hexagonal Nb3Co3Ge2Si (space group P-62m, #189) | LDA (remark: another spin order may be lower) | total magnetic moment per formula unit 0.54 μB
trigonal CoAg3Cu2 (space group P3m1, #156) | BEEF-vdW (remark: another spin order may be lower) | total spin moment 1.62 μB per formula unit
Ca6ZnCoTi2O12 (space group R32) | PBE (remark: another spin order may be lower) | total spin moment per formula unit 3.00 μB
orthorhombic TlCuZrS3 (space group Cmcm, #63) | r2SCAN+rVV10 | total spin moment per formula unit 0.00 μB
HfMnRhCo (space group F-43m) | OFR2 (remark: another spin order may be lower) | net moment per formula unit 5.03 μB
tetragonal Ga2SiTe (space group I-42d, #122) | HSE06+D3 | net moment 0.00 μB per formula unit
zinc-blende MgSe | r2SCAN+rVV10 | magnetic moment 0.00 μB per formula unit
cubic Cs2PbMnF6 (space group Fm-3m, #225) | r2SCANh | total magnetic moment per formula unit 0.00 μB
HfSiTe (space group P4/nmm) | r²SCAN | total spin moment 0.00 μB/formula unit
tetragonal LiPd4InGe (space group P4/mmm, #123) | r²SCAN | total magnetic moment 0.00 μB per formula unit
Pd2O (space group Pn-3m) | r²SCAN | magnetic moment 0.00 μB/formula unit
hexagonal InGa3Se4 (space group P6_3mc, #186) | r2SCAN+rVV10 | total magnetic moment 0.00 μB/formula unit
monoclinic Lu2RuO5 (space group P2_1/c, #14) | r²SCAN | total magnetic moment 0.00 μB/formula unit
trigonal K2Ga2As2O7 (space group P-3m1, #164) | r2SCAN+rVV10 | net magnetic moment per formula unit 0.00 μB
rhombohedral Ti2W3Re2Os (space group R-3m, #166) | r²SCAN | magnetic moment per formula unit 0.00 μB
monoclinic TlAuI4 (space group P2_1/c, #14) | r2SCAN+rVV10 | net moment per formula unit 0.00 μB
rhombohedral MnIr2Al4 (space group R-3m, #166) | r²SCAN | net moment per formula unit 3.33 μB
trigonal RbLu2AuO4 (space group P-3m1, #164) | HSE06 | total spin moment 0.00 μB/formula unit
rhombohedral YThN2 (space group R-3m, #166) | r²SCAN | net moment 0.00 μB per formula unit
trigonal NaAlVCl6 (space group P-31c, #163) | r2SCAN+U | magnetic moment per formula unit 0.00 μB
orthorhombic AgSbTe (space group Pnma, #62) | r2SCAN+rVV10 | total spin moment per formula unit 0.00 μB
BaMo2O4 (space group Imma) | LDA | total spin moment 0.00 μB/formula unit
monoclinic FeMoSi2 (space group P2_1, #4) | PBEsol | net magnetic moment 0.28 μB/formula unit
tetragonal MnFePdNi (space group P4mm, #99) | PBEsol (remark: another spin order may be lower) | total spin moment 7.50 μB/formula unit